Compound, Space group, Theory, Result
Fe2MnNi, P3m1, PBE, unit cell volume 42.91 Å³; number of atoms in the cell 4
CuZn3Zr2, P63/mmc, r²SCAN, unit cell volume (Z = 2) 194.3 Å³; volume per atom 16.19 Å³
F2Ga2GeO4, Pnma, r²SCAN, unit cell volume 393.1 Å³; number of atoms in the cell 36
bismuth uranate (Bi2UO6), P-3m1, r2SCANh, unit cell volume (9 atoms) 123.8 Å³
C7H4BrNSe, P21, r2SCAN+D3(BJ), unit cell volume (28 atoms) 360.4 Å³
AlMg4PtRh3, I4mm, r²SCAN, unit cell volume (18 atoms) 273.4 Å³; volume per atom 15.19 Å³
Cd2HgSeTe2, I-4m2, r²SCAN, unit cell volume (Z = 2) 396.2 Å³
LuNi2Si2, I4/mmm, r²SCAN, unit cell volume (10 atoms) 142.5 Å³
NiPdPt2, P4/mmm, r²SCAN, unit cell volume (Z = 1) 56.52 Å³
Al2LaLuO6, P4/mmm, vdW-DF2, unit cell volume 110.3 Å³; number of formula units Z 1
Cr3Si2V3, R32, SevenNet-0 (machine-learned potential), unit cell volume (hexagonal axes) 292.1 Å³; number of formula units Z 3
GaIn5P3Sb3, Pmm2, r²SCAN, unit cell volume (Z = 1) 350.0 Å³
AlGaN2, R-3m, LDA, "unit cell volume (hexagonal axes, 12 atoms) 104.0 Å³"
hafnium monosilicide (HfSi), Fm-3m, r2SCAN+SOC, unit cell volume (Z = 4) 152.2 Å³
LaH2Cl, R-3m, rVV10, "unit cell volume (hexagonal axes, 24 atoms) 418.9 Å³; volume per atom 17.45 Å³"
BaPbTi2O6, Fm-3m, MACE-MPA-0+D3(BJ) (machine-learned potential), unit cell volume 503.9 Å³; number of atoms in the cell 40; volume per atom 12.60 Å³
rubidium cadmium tribromide (RbCdBr3), P63mc, SevenNet-0 (machine-learned potential), unit cell volume (Z = 2) 355.0 Å³
ScIn3O3, P-3m1, r²SCAN, unit cell volume (14 atoms) 232.8 Å³
NbO4W, P-6m2, PBE+D3(BJ), unit cell volume (6 atoms) 71.40 Å³
In2Al8P5Sb5, Cm, PBE, unit cell volume 1046 Å³; number of atoms in the cell 40
diamond (carbon), -, PBEsol, unit cell volume (8 atoms) 44.99 Å³
Al2LaNi2Sc, P-3m1, r²SCAN, unit cell volume 113.7 Å³; number of atoms in the cell 6; volume per atom 18.95 Å³
InN6Sc4Y, Pmmm, r²SCAN, unit cell volume (12 atoms) 145.9 Å³
NiRu, R-3m, r²SCAN, unit cell volume (hexagonal axes) 73.22 Å³; number of atoms in the cell 6; volume per atom 12.20 Å³